| crystal | symmetry | functional | remark | result |
|---|---|---|---|---|
| BaPbLaFeO6 | P1 | r2SCAN+U | - | total spin moment per formula unit 0.00 μB |
| FeCoPdNi | #10 | DFT-PBEsol | another spin order may be lower | magnetic moment 5.55 μB per formula unit |
| half-Heusler CoMnSb | F-43m | DFT (LDA) | - | net moment 3.0 μB/formula unit |
| TiBr₂ | #164 | MS2 | in its own antiferromagnetic order | net moment m per formula unit 0.00 Bohr magnetons |
| ZrRuCoGa | #111 | DFT-r2SCAN | doubtful | magnetic moment per formula unit 0.08 μB |
| K₆FeBi₅ | #59 | DFT-PBE | another spin order may be lower | total spin moment 3.0 μB per formula unit |
| Sr₃ZrTi₂O₉ | #12 | DFT-HSE06 | - | total magnetic moment 0.00 μB/formula unit |
| SrRh₂O₆ | #162 | PBEsol+SOC | other calculations of this phase find no net moment | total spin moment 2.01 μB/formula unit |
| Rb₂Te₂ | #65 | r2SCAN+rVV10 | - | net moment m per formula unit 0.00 Bohr magnetons |
| Eu₄PtPd | #12 | HISS | another spin order may be lower | magnetic moment per formula unit 28.41 μB |
| SrMnO₃ | #140 | DFT-HSE06 | - | net magnetic moment 0.00 μB per formula unit |
| MgPd₅Si | #123 | DFT-r2SCAN | - | magnetic moment per formula unit 0.00 μB |
| HfPd4PtPb2 | I4/mmm | DFT-r2SCAN | - | net magnetisation 0.00 μB per formula unit |
| Na₂H(OH) | #11 | DFT-r2SCAN | - | total spin moment 0.00 μB per formula unit |
| Bi₂RuNiO₆ | #123 | LDA+SOC | another spin order may be lower | net magnetisation 1.79 μB per formula unit |
| Ba4Nb2WO12 | R3m | r2SCAN+rVV10 | - | total magnetic moment per formula unit 0.00 μB |